{"formula": "bixbyite indium oxide", "case": "W_In-C_O", "xc": "HSE", "remark": "C_O–W_In(+5) has rearranged away from the named sites; the host may rearrange around C_O–W_In(+5); C_O–W_In(+5) may not be converged; a level of C_O–W_In may be missing", "metastable transition level above valence band (+5/+4) [eV]": 1.40, "metastable transition level below conduction band (+5/+4) [eV]": 1.21}
{"formula": "FeZr6N4", "sg": "Cmcm, orthorhombic", "xc": "r²SCAN", "states at the Fermi level per eV per atom of its element (Fe 3d)": 0.73, "states at the Fermi level per eV per atom of its element (Zr 4d)": 0.45, "states at the Fermi level per eV per atom of its element (N 2p)": 0.096}
{"formula": "hexagonal lithium phosphide", "case": "point defect S_P", "xc": "HSE", "transition level above valence band (+1/0) [eV]": 1.27, "transition level below conduction band (+1/0) [eV]": 0.04}
{"formula": "Ca2Au3In6", "sg": "P-62m, hexagonal", "xc": "r²SCAN", "plasma frequency [eV]": 3.96, "rms Fermi velocity [×10⁵ m/s]": 7.04, "resistivity times mean free path [×10⁻¹⁶ Ω m²]": 23.8, "lowest plasma frequency [eV]": 3.26, "highest plasma frequency [eV]": 5.07, "resistivity times mean free path along best axis [×10⁻¹⁶ Ω m²]": 13.5}
{"formula": "BaSnSb2", "sg": "I4/mcm", "xc": "r2SCAN+rVV10", "absorption of a small sphere in water (400 to 700 nm) [μm²/μm³]": 8.5, "absorption of a small sphere in water (700 to 1350 nm) [μm²/μm³]": 2.0}
{"formula": "manganese diphosphide", "sg": "Pnnm, orthorhombic", "xc": "r²SCAN", "largest atomic moment [μB]": 1.68, "magnetisation [T]": 0.00, "size of the spin polarisation at Fermi level [%]": 0.00, "lead of parallel spins over the best other order [meV per magnetic atom]": -48}
{"formula": "SrCaAg2Zn2", "sg": "P-3m1", "xc": "r²SCAN", "colour CIELAB (L*)": 86, "colour CIELAB (a*)": 0.00, "colour CIELAB (b*)": -4, "colour CIELAB (C*)": 4}
{"formula": "Zr3IrAu2Zn3", "sg": "P-62m, hexagonal", "xc": "r²SCAN", "quadrupole coupling size (Zn) [MHz]": 4.45, "highest NQR line (Zn) [MHz]": 1.21}